Computed values

1. GaAg2BaSe4 (space group #121): HSE06 density of states within about 0.2 eV of the Fermi level 0.334 states/eV per atom